Q: What does MACE-MPA-0 (machine-learned potential) give for Ca3GdNP2 (space group Immm)?
A: The lowest optical phonon at the zone centre (negative if imaginary) is 77.88 cm⁻¹.

Task: estimate the r2SCAN+rVV10 result for the (010) surface plane of KAl2Br7 (space group P2_1/c) (2 Br termination above KBr2).
Answer: tensile surface stress averaged over directions -0.1 N/m

Task: estimate the SevenNet-0 (machine-learned potential) result for B2 MoW (space group Pm-3m).
Answer: elastic Debye temperature 143.7 K

Q: What does HSE06 hybrid DFT give for MgTi3V2Si2O16 (space group P2_1/c)?
A: The calculated band gap is 4.2 eV.

Q: What does r2SCANh give for Ge2Si (space group P-3m1) (-0.75% biaxial strain in the (0001) plane)?
A: The calculated smallest direct gap is 1.313 eV.

Task: estimate the r2SCAN + spin-orbit coupling result for negative charge carriers (e⁻) in Sr2Nb2O7 (space group Cmcm).
Answer: Seebeck coefficient at 300 K (doping 1e+18 per cm³) -477 μV/K, Seebeck coefficient at 300 K (doping 1e+19 per cm³) -283 μV/K, Seebeck coefficient at 300 K (doping 1e+20 per cm³) -114 μV/K and Seebeck coefficient at 300 K (doping 1e+21 per cm³) -41 μV/K

Q: What does r2SCAN meta-GGA give for 1H-CaAlSi (no spin)?
A: The density is 2.36 g/cm³, the cohesive energy is 3.89 eV/atom and the states at Fermi level is 0.319 per eV per atom.

Task: estimate the r2SCAN+rVV10 result for Sr3Cu2Sb4 (space group C2/m).
Answer: sunlight absorbed by an opaque piece 51 %, daylight through a 10 nm film 36 %, width of hyperbolic range 0.00 eV and mean interband ε2 from 800 to 2500 nm 27

Task: estimate the MS0 result for IrZnCuGa (space group F-43m).
Answer: volume 13 Å³ per atom

Task: estimate the DD-RSH-CAM result for Cl replacing O in titanite-type CaAlSiO4F (site 8f at 0.2 0.43 0.91).
Answer: transition level above valence band (+1/-1) 7.37 eV and transition level below conduction band (+1/-1) 2.25 eV

Q: What does r2SCAN+rVV10 give for C13H9NO5 (space group P-1)?
A: The mean electron mass is 8.60 electron masses.

Q: What does r2SCAN meta-GGA give for BaSrZn (space group I4mm)?
A: The site moments (Sr) is 0.03 μB and the site moments (Zn) is 0.04 μB.

Q: What does r2SCAN+rVV10 give for Ba2IrPdN (space group P4/mmm)?
A: The states at the Fermi level is 0.46 per eV per atom.

Q: What does r2SCAN meta-GGA give for the (112) surface of Sc4TiNi5 (space group P4/mmm) (no spin)?
A: The work function is 3.4 eV.

Task: estimate the r2SCAN + spin-orbit coupling result for negative charge carriers (e⁻) in scheelite SmVO4.
Answer: Seebeck coefficient at 300 K (doping 1e+18 per cm³) -743 μV/K, Seebeck coefficient at 300 K (doping 1e+19 per cm³) -545 μV/K, Seebeck coefficient at 300 K (doping 1e+20 per cm³) -349 μV/K and Seebeck coefficient at 300 K (doping 1e+21 per cm³) -172 μV/K

Q: What does HSE06+D3 give for KAlTe2 (space group I-42d)?
A: The energy of formation is -0.9 eV per atom.